Calculated properties

Crystal  Symmetry  Method  Magnetic moment per atom [μB/atom]
Mg30CoAlO32 (magnesium cobalt aluminum oxide)  P4/mmm, no. 123  r²SCAN+U  0.03